Simulation summary

When Be2Si2AsP3 (space group C2) is calculated with DFT (r2SCAN), the Fröhlich polaron constant α of conduction electrons is 0.116, the electron polaron binding energy is 7.3 meV, the m*_pol (electron) is 0.38 m_0, the hole Fröhlich coupling constant is 0.136, the hole polaron binding energy is 8.6 meV and the m* (hole polaron) is 0.42 m_0.